We ran DFT (PBEsol) on ZrNiSn [P63mc] and found that its volume of the unit cell (Z = 2) is 107.9 Å³ and its volume per atom is 17.98 Å³.
When monoclinic HfAu₂Se₃ [No. 12] is calculated with PET-OMat-S (machine-learned potential), the cell volume V (Z = 4) is 592.5 Å³.
We ran DFT (r2SCAN) on Ag2PdSe2 [Immm] and found that its unit cell volume is 197.5 Å³ and its number of atoms in the cell is 10.
When orthorhombic gallium(III) sulfide [No. 36] is calculated with DFT (r2SCAN), the cell volume (Z = 4) is 443.2 Å³.